Calculated properties

When monoclinic BiSc<sub>3</sub>S<sub>6</sub> (space group P2<sub>1</sub>/m, monoclinic) (at a temperature of 600 K) is calculated with DFT (r2SCAN), the phonon thermal conductivity along the a axis is 0.69 W/(m K), the κ<sub>ph</sub> ∥ b is 1.4 W/(m K) and the lattice thermal conductivity along [001] is 0.95 W/(m K).
When Ba2HfTiO6 (space group P4mm) (at 300 K) is calculated with DFT (r2SCAN), the phonon thermal conductivity is 6.7 W/(m K), the lattice thermal conductivity without isotope scattering is 6.7 W/(m K), the lattice thermal conductivity of a polycrystal with 100 nm grains is 4.7 W/(m K), the lattice contribution to the thermal diffusivity is 2.7 mm²/s, the isochoric volumetric heat capacity is 2.46 MJ/(m³ K) and the heat-capacity-weighted mean anharmonic linewidth relative to frequency (%) is 1.9.